P2OSeS [#1], fixed As2OSeS cell
functional: GGA-PBEsol
wavenumber of the lowest-lying optical phonon at the Brillouin zone centre (negative if imaginary): 35.83 cm-1

Cd2InGa3O8 (cadmium indium gallium oxide) [#166]
functional: GGA-PBEsol
wavenumber of the lowest-lying optical phonon at the Brillouin zone centre (negative if imaginary): 107.9 cm-1
average high-frequency dielectric constant: 4.794
isotropic average of the lattice thermal conductivity tensor at room temperature: 11.28 W m⁻¹ K⁻¹
basal-plane (⊥ c) lattice thermal conductivity at room temperature: 10.03 W m⁻¹ K⁻¹
κL along the c axis at room temperature: 13.79 W m⁻¹ K⁻¹
mean phonon thermal conductivity κph at room temperature, excluding phonon-isotope scattering: 11.41 W m⁻¹ K⁻¹